HSE06+D3 run on C2HgN2S2 (C2/m) finished: calculated E_gap = 3.50 eV
HSE06 run on CuInMo2O8 (C2/c) finished: calculated lowest direct bandgap = 1.30 eV, calculated band gap with SOC = 1.18 eV
r2SCAN run on YTaO4 (Cmc21), +3% uniaxial strain along [001] (remark: doubtful) finished: reciprocal of the direction-averaged inverse hole effective mass = 2.922 m₀
r²SCAN+U+rVV10 and HSE06 run on FeSb2F12 (P-1) finished: highest polar longitudinal optical phonon frequency = 723 cm-1